Simulation summary

Calculations on Mn3Ir in Pmmn with r2SCAN meta-GGA yield an interband ε2 (3 eV) of 20 and an interband ε2 (5 eV) of 10. With HSE06 hybrid DFT, we obtain for NiRhF6 in P312 a theoretical least direct gap of 2.06 eV. Calculations on AgTlI4 in I-4 (at 3 GPa) with r2SCAN+D3(BJ)-ATM yield a lowest optical phonon at the zone centre (negative if imaginary) of 32.14 cm⁻¹. Calculations on CaPt3Si2 in C2/m with r2SCAN meta-GGA yield a reflectance (450 nm) of 51 %, a reflectance (550 nm) of 56 %, a reflectance (633 nm) of 58 % and a reflectance (650 nm) of 59 %. With r2SCAN meta-GGA, we obtain for a Pd_Be center in B3 BeTe (1/27 substitution) a theoretical widest gap near the Fermi level of 1.608 eV and a theoretical gap between filled and empty levels of 0.000 eV. Experiment gives undoped BeTe (F-43m) a band gap of 2.8 eV (indirect). Calculations on an orthorhombic PbBr2(001)/hexagonal YSF(0001) junction with r2SCAN+rVV10 yield a work of separation of 0.487 J/m², a shortest distance across of 2.41 Å and an interface dipole of -0.735 eV. Calculations on Sr3PtIn3Sn2 in P-62m (-0.5% uniaxial deformation along [0001]) with r2SCAN meta-GGA yield a lattice constant a of 7.829 Å, a lattice constant c of 4.706 Å, a density of 6.912 g/cm³, a mean distance to the nearest neighbour of 3.059 Å, a shortest distance from Pt to its first shell of neighbours of 2.960 Å and a longest distance from Pt to its first shell of neighbours of 3.164 Å. Calculations on La2Pd4Ga3Si in P-4m2 with DFT (PBEsol) yield a lowest optical phonon at the zone centre (negative if imaginary) of 57.39 cm⁻¹. Calculations on CaCd3Br8 in R-3m with r2SCAN+rVV10 yield an electron effective mass of 0.32 electron masses. Calculations on a neutral V_Mg center (12-fold site) in BaMg6Ga4 in P-6m2 (33-atom supercell, elemental reference states) with HSE06 hybrid DFT (remark: doubtful: it includes the strain energy of another functional's geometry) yield a formation energy of 0.72 eV. With HLE17, we obtain for Hg substituting for Ag in Cs4AgI3 in Cmmm (1 in 4) a net spin moment of the cell of 1.021 μB and a largest spin moment on one atom of 0.095 μB. Calculations on LaZn10Al2 in Fmmm with r2SCAN meta-GGA yield a bulk modulus of 87 GPa. Calculations on Sr2MnGaO5 in Ima2 (at 600 K) with r2SCAN+U yield a cubic forces at classical thermal displacements percent of harmonic of 24, a four phonon percent of heat carrying phonons scattering of 17 and a tunnelling percent of conductivity of 30. Calculations on V15MoFe4 in P4/mmm with r2SCAN meta-GGA yield a mean Bader charge (V) of 0.35 e, a mean Bader charge (Mo) of -1.02 e and a mean Bader charge (Fe) of -1.07 e. With r2SCAN meta-GGA, we obtain for a neutral V_S center in NaSr3SiS3 in P-1 (S-rich limit) a formation energy of 4.62 eV. Calculations on the ZrNb5C5 (010) surface in C2/m (outermost layer ZrNb5C5, subsurface ZrNb5C5) with r2SCAN meta-GGA yield a surface energy of 1.77 J/m².